Simulation summary

CaMg₄Ge₂ [P4₂/mnm, no. 136]
functional: DFT (r2SCAN)
ρλ along the worst axis: 34.1 ×10⁻¹⁶ Ω m²

HfTiMn₂ [P4/mmm, no. 123]
functional: DFT (r2SCAN)
reflectance dip wavelength: 470 nm
reflectivity at the dip wavelength: 39 %

melt-quenched amorphous arsenic-antimony-selenium-sulfur (11 at.% As, 17 at.% Sb, 61 at.% Se and 11 at.% S)
functional: r2SCAN+rVV10
remark: a learned potential made the glass; its conductivities tend to be high
Cahill-Pohl minimum thermal conductivity at 300 K: 0.27 W/mK
κ_min (Cahill-Pohl, high-T limit): 0.27 W/mK
longitudinal wave velocity: 2.23 km s⁻¹
shear wave velocity: 1.22 km s⁻¹

MgVO₃ [Cmcm, no. 63]
functional: r2SCAN+U
root-mean-square displacement of oxygen atoms along a at 298 K: 0.104 angstrom
rms vibrational amplitude of O in the b direction at 298 K: 0.098 angstrom
u_rms of O along c at 298 K: 0.103 angstrom

KTl₂OsCl₈ [P2/m, no. 10], 189Os Mössbauer spectrum
functional: r2SCAN+rVV10
isomer shift δ at the Os site referred to the iridium-189 source: 0.51 mm/s

Ni₃SnS₄ [C2, no. 5]
functional: DFT (r2SCAN)
density of states at the Fermi energy: 0.19 per eV per atom

Mg2Pd2Ga3 [C2/m]
functional: DFT (r2SCAN)
C44: 63.3 GPa
C55: 46.8 GPa
C66: 31.0 GPa
C15: -0.2 GPa
C25: -1.0 GPa
C35: 30.0 GPa

Ti₄NbAl [Cmcm, no. 63]
functional: DFT (r2SCAN)
NN Ti–Ti separation: 2.65 angstrom
Nb–Al nearest-neighbor distance: 2.77 angstrom

GdAl₃C₃ [P6₃/mmc, no. 194]
functional: DFT (r2SCAN)
K0: 164 GPa

RaB₂H₆ [R3m, no. 160]
functional: r2SCAN+rVV10
formation energy relative to the convex hull: 32 meV/atom
atomisation energy per atom: 3.57 eV per atom
calculated density: 4.04 g cm⁻³
energy of formation including the spin-orbit interaction: -0.429 eV per atom

ZrSnSe₄ [I-4, no. 82]
functional: DFT-PBEsol
cell volume per atom: 30.4 Å3/atom

Zr₁₀Zn₃Bi₃ [P-62m, no. 189]
functional: DFT (r2SCAN)
cell volume per atom: 22.0 Å3/atom